DFT results

According to r²SCAN shifted to the HSE06 gap, LuCrOS2 [C2/m] has a refractive index at 589 nm (at 41° from a) of 2.94, a refractive index at 589 nm (at 42° from c) of 3.16 and a refractive index at 589 nm (along b) of 3.43.
At the HSE06 level, LaAg4Ba [F-43m] (remark: without LO-TO splitting) shows a highest zone-center phonon frequency of 130 cm-1.